MnSrTl₂Cl₆ [R-3, rhombohedral] by r2SCAN+U+rVV10 => sizes of spin moments (with spin-orbit coupling, Mn) 4.49 μB
K₂Fr₂OCl₂ [I4/mmm, tetragonal] by DFT-r2SCAN => mean electron mass 0.37 m_e